Calculated properties

| compound | space group | method | remark | result |
|---|---|---|---|---|
| PtCuSi | F$\bar{4}$3m | DFT (r2SCAN) | - | Bader partial charge averaged over Pt sites -1.33 e; Bader partial charge averaged over Cu sites 0.19 e; Bader partial charge averaged over Si sites 1.14 e |
| Bi2SnF8 | C2/m | DFT (r2SCAN) | elastically unstable | single-crystal elastic constant C44 8.2 GPa; single-crystal elastic constant C55 25.5 GPa; single-crystal elastic constant C66 -27.5 GPa; single-crystal elastic constant C15 3.6 GPa; single-crystal elastic constant C25 2.6 GPa; single-crystal elastic constant C35 -8.8 GPa |
| C$_{14}$H$_{10}$O$_{8}$ | C2/c | hybrid DFT (HSE06) | - | calculated VBM–CBM gap 2.0 eV |
| melt-quenched amorphous Si$_{0.68}$Al$_{0.18}$Ca$_{0.14}$O$_{x}$N$_{y}$ (N/(N+O) = 0.25) | - | r2SCAN+rVV10 | a learned potential made the glass | density d 2.79 g/cm³ |